C6H12Ga4O18P6 (P-1) by r2SCAN+rVV10 -> volume of the conventional unit cell 490.4 Å³, number of formula units Z 1
In2SeS (R3m) by DFT-r2SCAN -> volume of the conventional unit cell (hexagonal axes) 349.2 Å³, number of formula units Z 3
LiScPdAl (F-43m) by DFT-r2SCAN -> volume of the conventional unit cell (Z = 4) 255.7 Å³
La2Au4Zn2AlGa (C222) by MACE-MPA-0 (machine-learned potential) -> volume of the conventional unit cell 428.8 Å³, number of formula units Z 2, volume per atom 21.44 Å³
Lu2Zr3Al3 (Amm2) by DFT-PBE -> volume of the conventional unit cell (Z = 2) 350.9 Å³
C15 CaNi2 (Fd-3m) by DFT-r2SCAN -> volume of the conventional unit cell 361.0 Å³, number of atoms in the cell 24
LiB3 (P4/mbm) by DFT-r2SCAN -> volume of the conventional unit cell 147.2 Å³, number of atoms in the cell 16, volume per atom 9.200 Å³
3R-molybdenum(IV) selenide (R3m) by DFT (LDA) -> volume of the conventional unit cell (hexagonal axes) 176.7 Å³, number of formula units Z 3, volume per atom 19.64 Å³
MgCdPb4S2Se4 (Cm) by DFT-PBEsol -> volume of the conventional unit cell 638.2 Å³, number of formula units Z 2
L10 NiFe (P4/mmm) by PET-OMat-S (machine-learned potential) -> volume of the conventional unit cell 22.39 Å³, number of formula units Z 1, volume per atom 11.19 Å³
Pd3Sn (Pmmn) by DFT-PBEsol -> volume of the conventional unit cell (8 atoms) 125.4 Å³
MgVIrZn (F-43m) by DFT-r2SCAN -> volume of the conventional unit cell (Z = 4) 228.1 Å³